With DFT-r2SCAN, we obtain for Al3Y2N5 in I4/mmm, tetragonal a cell volume V (20 atoms) of 226.9 Å³ and a volume per atom of 11.35 Å³.

Calculations on Rb4RhO4 in C2/m with MACE-MPA-0 (machine-learned potential) yield a unit cell volume of 402.8 Å³, a number of formula units Z of 2 and a volume per atom of 22.38 Å³.

Calculations on HfZrN2 in P-6m2 with PET-OMat-S (machine-learned potential) yield a unit cell volume (4 atoms) of 48.85 Å³ and a volume per atom of 12.21 Å³.

With HSE06+D3, we obtain for PtSn2ZrSe8 in P2/m, monoclinic a volume of the unit cell (Z = 1) of 309.2 Å³.

With DFT-r2SCAN, we obtain for Zr2Bi5O12 in C2/m, monoclinic a cell volume V (Z = 2) of 584.4 Å³.

Calculations on SrO2 in Immm, orthorhombic with DFT-r2SCAN yield a cell volume V (6 atoms) of 91.77 Å³.

Calculations on Sc4Si3GeO14 in P1, triclinic with SevenNet-0 (machine-learned potential) yield a unit cell volume of 263.4 Å³, a number of formula units Z of 1 and a volume per atom of 11.97 Å³.

Calculations on Al5Ru3 in Pmm2, orthorhombic with DFT (LDA) yield a cell volume of 111.0 Å³ and a number of formula units Z of 1.

With PET-OMat-S (machine-learned potential), we obtain for AlScIn2As4 in P3m1, trigonal a unit cell volume (8 atoms) of 223.0 Å³.

Calculations on Fe3Mn in R-3m, rhombohedral with DFT-PBEsol yield a cell volume V (hexagonal axes, Z = 3) of 130.5 Å³ and a volume per atom of 10.87 Å³.

Calculations on Ba2TiSnO6 in P4/mmm with rigid-ion Morse (force field) yield a unit cell volume (Z = 1) of 134.4 Å³.

With PET-OMat-S (machine-learned potential), we obtain for Mn4Pt3 in R3, rhombohedral (remark: not the ground state) a conventional cell volume (hexagonal axes, Z = 3) of 297.9 Å³.

Calculations on Ga3IrLa3 in C2/m, monoclinic with DFT-r2SCAN yield a volume of the conventional unit cell of 704.5 Å³ and a number of formula units Z of 4.

With DFT-PBEsol, we obtain for CuScSe2 in P3m1 (remark: doubtful: it relaxed to a cell whose proportions differ from the given one's by over 8%) a unit cell volume (4 atoms) of 91.17 Å³.

With DFT-r2SCAN, we obtain for Fe10NdSi2 in Immm, orthorhombic a unit cell volume (26 atoms) of 344.2 Å³ and a volume per atom of 13.24 Å³.

Calculations on HfTiCu2Ge2 in I4mm with SevenNet-0 (machine-learned potential) yield a unit cell volume of 188.8 Å³ and a number of atoms in the cell of 12.

With DFT-r2SCAN, we obtain for PtTiSr2O6 in P4/mbm, tetragonal a volume of the conventional unit cell (20 atoms) of 244.3 Å³.

With SevenNet-l3i5 (machine-learned potential), we obtain for Mo4WCr7V2Ta2 in I-42m, tetragonal a unit cell volume (Z = 2) of 450.3 Å³ and a volume per atom of 14.07 Å³.

With DFT-r2SCAN, we obtain for AlGaBSb3 in Cm, monoclinic a unit cell volume (12 atoms) of 301.6 Å³.

Calculations on cubic perovskite TiSrO3 with PET-OMAD-S (machine-learned potential) yield a cell volume of 58.85 Å³ and a number of formula units Z of 1.

Calculations on Cd4SeS3 in P-43m with r²SCAN+D4 yield a cell volume V of 207.3 Å³ and a number of atoms in the cell of 8.

With DFT-r2SCAN, we obtain for YGe2 in I41/amd a unit cell volume of 259.6 Å³, a number of formula units Z of 4 and a volume per atom of 21.63 Å³.

With PET-OMAD-S (machine-learned potential), we obtain for rock-salt InSb a unit cell volume (Z = 4) of 219.5 Å³.

With DFT-r2SCAN, we obtain for Pt5TiP in P4/mmm, tetragonal a unit cell volume (Z = 1) of 106.4 Å³.

With DFT-PBEsol, we obtain for AlB2-type NbB2 in P6/mmm, hexagonal a unit cell volume of 27.30 Å³ and a number of formula units Z of 1.

With DFT-PBEsol, we obtain for rock-salt TiN in Fm-3m a unit cell volume of 74.65 Å³ and a number of formula units Z of 4.

Calculations on TaRbTeO6 in Imma, orthorhombic with DFT-r2SCAN yield a unit cell volume of 542.2 Å³ and a number of formula units Z of 4.

Calculations on In2AgNiPd in P3m1, trigonal with DFT-PBEsol yield a conventional cell volume (Z = 1) of 88.56 Å³.

With DFT-r2SCAN, we obtain for SnCdPbS3 in P3m1, trigonal a unit-cell volume of 142.2 Å³ and a number of atoms in the cell of 6.

With DFT-PBEsol, we obtain for HgBe3Te4 in Amm2 a cell volume of 401.2 Å³ and a number of formula units Z of 2.

With DFT-r2SCAN, we obtain for Hf3N in R-3c, rhombohedral a unit cell volume (hexagonal axes, 24 atoms) of 416.2 Å³.

Calculations on MoW2S3O6 in Cmmm, orthorhombic with DFT-PBEsol yield a unit cell volume of 436.3 Å³, a number of formula units Z of 2 and a volume per atom of 18.18 Å³.